Computed values

NbMo3 in Immm, (114) surface by r²SCAN -> electron work function 4.14 eV
RbMg4Sn3 in P4/mmm, (101) surface by r²SCAN -> electron work function 2.98 eV
(0001)-oriented AlTi4N3 MAX phase surface, Ti termination above N by r²SCAN -> electron work function 4.79 eV
(10-10)-oriented CsMo3Te3 surface in P63/m by r2SCAN+rVV10 -> electron work function 2.87 eV
(110)-oriented Zr2VN2 surface in C2/m, film 16.4 angstroms in thickness by LDA -> electron work function 2.45 eV
(001)-oriented Ba2Pd4In3Sn surface in P-4m2, Ba termination above In by r²SCAN -> electron work function 1.88 eV
(100)-oriented IrCuZn2 surface in P4/mmm, a half-occupied layer of CuZn termination above IrZn by r²SCAN -> electron work function 4.17 eV
(110)-oriented L12 LaSn3 surface, LaSn termination above 2 Sn by r²SCAN -> electron work function 3.35 eV
Eu2CdAs2 in Cmc21, (001) surface, ending in half a plane of Eu over Eu and As by r2SCAN+rVV10 -> electron work function 2.25 eV
(120)-oriented VMn2Co3Ge3 surface in Amm2 by r²SCAN -> electron work function 4.19 eV
Cs4O in I41/amd, (211) surface by r2SCAN+rVV10 -> electron work function 1.93 eV
(10-10)-oriented SrZn5 surface in P6/mmm, a half-occupied layer of SrZn termination above Zn by r²SCAN -> electron work function 2.57 eV